[r²SCAN+U+rVV10] C3H3MnNaO6 [P213]: bulk-to-shear modulus ratio = 1.49, longitudinal sound velocity vL = 4.00 km s⁻¹, transverse speed of sound = 2.38 km s⁻¹, mean sound velocity vm = 2.64 km s⁻¹, Debye temperature TD = 331 K, glass limit of κ_lat = 0.87 W m-1 K-1
[r²SCAN] ScCoAl4 [Pmma] (remark: metallic, and in good metals electrons carry most of the heat): bulk-to-shear modulus ratio = 1.44, longitudinal sound velocity vL = 7.58 km s⁻¹, transverse speed of sound = 4.56 km s⁻¹, mean sound velocity vm = 5.04 km s⁻¹, Debye temperature TD = 597 K, glass limit of κ_lat = 1.5 W m-1 K-1
[r²SCAN] RuPd2Pt8 [C2/m] (remark: metallic, and in good metals electrons carry most of the heat): bulk-to-shear modulus ratio = 3.09, longitudinal sound velocity vL = 4.26 km s⁻¹, transverse speed of sound = 2.03 km s⁻¹, mean sound velocity vm = 2.28 km s⁻¹, Debye temperature TD = 274 K, glass limit of κ_lat = 0.76 W m-1 K-1
[r²SCAN] Ti2FePtSb2 [I-42d]: bulk-to-shear modulus ratio = 2.26, longitudinal sound velocity vL = 5.25 km s⁻¹, transverse speed of sound = 2.77 km s⁻¹, mean sound velocity vm = 3.10 km s⁻¹, Debye temperature TD = 350 K, glass limit of κ_lat = 0.86 W m-1 K-1
[r²SCAN] Sr2IrAgN [P4/mmm] (remark: metallic, and in good metals electrons carry most of the heat): bulk-to-shear modulus ratio = 1.91, longitudinal sound velocity vL = 4.17 km s⁻¹, transverse speed of sound = 2.31 km s⁻¹, mean sound velocity vm = 2.58 km s⁻¹, Debye temperature TD = 272 K, glass limit of κ_lat = 0.62 W m-1 K-1
[r²SCAN] Sb2O(SO4)(TeO3) [P-1]: bulk-to-shear modulus ratio = 2.10, longitudinal sound velocity vL = 3.65 km s⁻¹, transverse speed of sound = 1.97 km s⁻¹, mean sound velocity vm = 2.20 km s⁻¹, Debye temperature TD = 263 K, glass limit of κ_lat = 0.68 W m-1 K-1
[r²SCAN] Ba2Sr2Ca3 [P-1] (remark: metallic, and in good metals electrons carry most of the heat): bulk-to-shear modulus ratio = 1.69, longitudinal sound velocity vL = 2.92 km s⁻¹, transverse speed of sound = 1.68 km s⁻¹, mean sound velocity vm = 1.86 km s⁻¹, Debye temperature TD = 148 K, glass limit of κ_lat = 0.25 W m-1 K-1
[r²SCAN] W2Ni8Pt [C2/m] (remark: metallic, and in good metals electrons carry most of the heat): bulk-to-shear modulus ratio = 2.45, longitudinal sound velocity vL = 5.40 km s⁻¹, transverse speed of sound = 2.78 km s⁻¹, mean sound velocity vm = 3.11 km s⁻¹, Debye temperature TD = 407 K, glass limit of κ_lat = 1.2 W m-1 K-1
[r²SCAN] ScMg3Zn8 [R3m] (remark: metallic, and in good metals electrons carry most of the heat): bulk-to-shear modulus ratio = 1.61, longitudinal sound velocity vL = 5.12 km s⁻¹, transverse speed of sound = 2.98 km s⁻¹, mean sound velocity vm = 3.31 km s⁻¹, Debye temperature TD = 390 K, glass limit of κ_lat = 0.96 W m-1 K-1
[r²SCAN] LaIr6Si4 [P-6m2] (remark: metallic, and in good metals electrons carry most of the heat): bulk-to-shear modulus ratio = 2.17, longitudinal sound velocity vL = 5.35 km s⁻¹, transverse speed of sound = 2.86 km s⁻¹, mean sound velocity vm = 3.19 km s⁻¹, Debye temperature TD = 385 K, glass limit of κ_lat = 1.0 W m-1 K-1
[r²SCAN] Sc2MgPd4Sn [R-3m] (remark: metallic, and in good metals electrons carry most of the heat): bulk-to-shear modulus ratio = 2.92, longitudinal sound velocity vL = 4.77 km s⁻¹, transverse speed of sound = 2.31 km s⁻¹, mean sound velocity vm = 2.60 km s⁻¹, Debye temperature TD = 300 K, glass limit of κ_lat = 0.79 W m-1 K-1
[r²SCAN] MgAg9Ga2 [P4/mmm] (remark: metallic, and in good metals electrons carry most of the heat): bulk-to-shear modulus ratio = 4.14, longitudinal sound velocity vL = 3.68 km s⁻¹, transverse speed of sound = 1.57 km s⁻¹, mean sound velocity vm = 1.78 km s⁻¹, Debye temperature TD = 206 K, glass limit of κ_lat = 0.57 W m-1 K-1
[r²SCAN] BaPd4Ga4 [I4/m] (remark: metallic, and in good metals electrons carry most of the heat): bulk-to-shear modulus ratio = 3.98, longitudinal sound velocity vL = 4.01 km s⁻¹, transverse speed of sound = 1.74 km s⁻¹, mean sound velocity vm = 1.96 km s⁻¹, Debye temperature TD = 217 K, glass limit of κ_lat = 0.57 W m-1 K-1
[r²SCAN+U] Fe(SeO4)F [P-1]: bulk-to-shear modulus ratio = 1.66, longitudinal sound velocity vL = 4.87 km s⁻¹, transverse speed of sound = 2.82 km s⁻¹, mean sound velocity vm = 3.13 km s⁻¹, Debye temperature TD = 393 K, glass limit of κ_lat = 1.0 W m-1 K-1
[r²SCAN] Y6GeC2S3 [C2/m] (remark: metallic, and in good metals electrons carry most of the heat): bulk-to-shear modulus ratio = 1.43, longitudinal sound velocity vL = 6.11 km s⁻¹, transverse speed of sound = 3.68 km s⁻¹, mean sound velocity vm = 4.06 km s⁻¹, Debye temperature TD = 441 K, glass limit of κ_lat = 1.0 W m-1 K-1
[r²SCAN] Sc2Mg5In [Amm2] (remark: metallic, and in good metals electrons carry most of the heat): bulk-to-shear modulus ratio = 1.85, longitudinal sound velocity vL = 5.36 km s⁻¹, transverse speed of sound = 3.00 km s⁻¹, mean sound velocity vm = 3.34 km s⁻¹, Debye temperature TD = 353 K, glass limit of κ_lat = 0.80 W m-1 K-1